First-principles data

With DFT-r2SCAN, we obtain for Li5As4 (space group C2/m, no. 12) a unit cell volume of 320.8 Å³, a number of atoms in the cell of 18 and a volume per atom of 17.82 Å³.

Calculations on InBNP (space group P3m1) with DFT-r2SCAN yield a volume of the conventional unit cell of 55.45 Å³, a number of formula units Z of 1 and a volume per atom of 13.86 Å³.

Calculations on Ta3NbCo4Ge4 (space group P-43m) with rVV10 yield a volume of the unit cell of 191.5 Å³ and a number of formula units Z of 1.

With DFT-PBE, we obtain for rock-salt magnesium selenide (space group Fm-3m, no. 225) a volume of the conventional unit cell of 167.1 Å³ and a number of formula units Z of 4.

Calculations on Ag2HgSiO4 (space group Fmm2, no. 42) with DFT-r2SCAN yield a unit cell volume of 459.8 Å³ and a number of atoms in the cell of 32.

Calculations on Co2Pt2Ni3Al7 (space group P4/mmm) with SevenNet-0 (machine-learned potential) yield a unit cell volume of 177.9 Å³ and a number of atoms in the cell of 14.

Calculations on W2Mn3CoGa2 (space group I4mm, no. 107) with DFT-r2SCAN yield a conventional cell volume (Z = 2) of 201.0 Å³ and a volume per atom of 12.56 Å³.

Calculations on InGa3P4 (space group Pm) with DFT-PBEsol yield a unit cell volume of 170.8 Å³ and a number of formula units Z of 1.

With r2SCAN+rVV10, we obtain for Fe2SBr2 (space group C2/m) a unit cell volume of 449.8 Å³, a number of atoms in the cell of 20 and a volume per atom of 22.49 Å³.

Calculations on SrPdF6 (space group Fm-3m, no. 225) with HSEsol yield a unit cell volume (32 atoms) of 617.5 Å³ and a volume per atom of 19.30 Å³.

Calculations on CsThAu4 (space group P6/mmm, no. 191) with r2SCAN+rVV10 yield a unit cell volume (Z = 1) of 169.5 Å³.

With DFT-PBEsol, we obtain for TaPd2 (space group Cmcm, no. 63) a volume of the conventional unit cell of 186.1 Å³, a number of formula units Z of 4 and a volume per atom of 15.51 Å³.

With mBEEF, we obtain for Ca4SbTe2Cl (space group I4/mmm, no. 139) a unit cell volume of 514.6 Å³, a number of formula units Z of 2 and a volume per atom of 32.16 Å³.

Calculations on Nb2WGe6 (space group C222, no. 21) with DFT-PBEsol yield a cell volume V (18 atoms) of 279.8 Å³ and a volume per atom of 15.54 Å³.

Calculations on IrCu3 (space group I4/mmm) with DFT-PBEsol yield a cell volume V (8 atoms) of 97.06 Å³.

With DFT-PBEsol, we obtain for CoAg3C6P6 (space group P-31m, no. 162) a cell volume V of 323.7 Å³ and a number of atoms in the cell of 16.